First-principles data

DFT-r2SCAN run on Al3MgZr12 in P4/mmm finished: conventional cell volume = 341.1 Å³, number of formula units Z = 1